Calculated properties

Within DFT-PBEsol, AlGaNi₃Ta in P4mm is found to have a unit-cell volume (Z = 1) of 74.74 Å³.
La₃PSb₅Y₃ in P1 was studied in PET-MAD-S 1.6 (machine-learned potential), where its unit-cell volume (Z = 1) equals 374.4 Å³.
Within DFT (r2SCAN), AuGaSc in P6̄m2 is found to have a unit cell volume of 55.00 Å³ and a number of formula units Z of 1.
Within MACE-MPA-0 (machine-learned potential), HgMgO₆Zn₄ in C2 is found to have a unit cell volume of 263.1 Å³, a number of formula units Z of 2 and a volume per atom of 10.96 Å³.
GaInO₂ in P3m1 was studied in rVV10, where its volume of the unit cell equals 122.6 Å³ and its number of formula units Z equals 2.
Ba₃C₃N₃Rh in P6₃/m was studied in DFT (r2SCAN), where its unit-cell volume equals 432.8 Å³ and its number of atoms in the cell equals 20.
Al₃AuCe in I4mm was studied in DFT (r2SCAN), where its unit cell volume (Z = 2) equals 203.7 Å³ and its volume per atom equals 20.37 Å³.
G-phase Co₁₆Sc₆Si₇ was studied in DFT (r2SCAN), where its conventional cell volume equals 1467 Å³ and its number of formula units Z equals 4.
AlTeZr₃ in Cmcm was studied in DFT (LDA), where its volume of the conventional unit cell (Z = 4) equals 461.2 Å³.
Within PW91, ClPRb₄ in P6̄m2 is found to have a unit cell volume of 224.0 Å³ and a number of atoms in the cell of 6.
Cr3Si-type Nb₃Rh was studied in optPBE-vdW, where its cell volume V equals 138.3 Å³ and its number of atoms in the cell equals 8.
Cl₆Cs₂FeK in Fm3̄m was studied in r²SCAN+U+rVV10, where its volume of the conventional unit cell (Z = 4) equals 1203 Å³ and its volume per atom equals 30.07 Å³.